Computed values

Q: What does MACE-MPA-0 (machine-learned potential) give for Cs₃KAg₂Sb₂ (Pm)?
A: The unit cell volume (8 atoms) is 332.4 Å³.

Task: estimate the PBEsol result for Ti₂RhAl₃ (P3m1).
Answer: unit cell volume 93.85 Å³, number of formula units Z 1 and volume per atom 15.64 Å³

Task: estimate the r2SCAN+D3(BJ) result for In₂Ga₂AsSb₃ (Cm).
Answer: unit cell volume 476.6 Å³ and number of atoms in the cell 16

Q: What does PET-OMAD-S (machine-learned potential) give for Ge₉C (R3m)?
A: The unit cell volume (hexagonal axes, Z = 3) is 615.3 Å³.